Simulation summary

## AlLiSi (F-43m, No. 216)
GGA-PBEsol results
unit-cell volume: 206.8 Å³
number of formula units Z: 4
volume per atom: 17.23 Å³

## rock-salt YSe
DFT-LDA results
volume of the unit cell (Z = 4): 180.2 Å³

## SnZn2In3 (P4/mmm, No. 123)
GGA-PBEsol results
unit cell volume (Z = 1): 132.2 Å³

## Al2PSb (R3m, No. 160)
HSE results
volume of the conventional unit cell (hexagonal axes): 592.3 Å³
number of atoms in the cell: 24

## rhombohedral AlBiO3
HSE results
cell volume (hexagonal axes): 333.0 Å³
number of atoms in the cell: 30

## Li2Ba2SbBi (P-6m2)
r²SCAN+D4 results
conventional cell volume: 195.1 Å³
number of atoms in the cell: 6
volume per atom: 32.51 Å³

## CaMg4Zn2 (P42/mnm)
r²SCAN results
cell volume (14 atoms): 312.2 Å³

## W3Zn2CdGe6 (Fmmm)
GGA-PBEsol results
volume of the unit cell: 756.6 Å³
number of atoms in the cell: 48

## W7TiAs2 (Pmma, No. 51)
r²SCAN results
cell volume V: 322.0 Å³
number of formula units Z: 2

## corundum V2O3
r²SCAN results
remark: doubtful
unit cell volume (hexagonal axes, Z = 6): 300.1 Å³
volume per atom: 10.00 Å³

## Be2HgCdS4 (P3m1, No. 156)
r²SCAN results
unit-cell volume: 156.5 Å³
number of formula units Z: 1
volume per atom: 19.56 Å³

## Ga6InN5As2 (R3m, No. 160)
r²SCAN results
unit cell volume (hexagonal axes): 624.7 Å³
number of atoms in the cell: 42

## Mg6SnO8 (Fm-3m)
MACE-MPA-0 (machine-learned potential) results
volume of the unit cell (60 atoms): 651.8 Å³
volume per atom: 10.86 Å³

## GaSc6YN8 (Cmmm, No. 65)
PET-MAD-S 1.6 (machine-learned potential) results
conventional cell volume (32 atoms): 368.6 Å³

## NiCo5Rh4 (P-6m2, No. 187)
PET-OMat-S (machine-learned potential) results
volume of the unit cell: 123.7 Å³
number of formula units Z: 1

## BTe (R3m, No. 160)
r²SCAN+rVV10 results
conventional cell volume (hexagonal axes): 250.9 Å³
number of atoms in the cell: 12
volume per atom: 20.91 Å³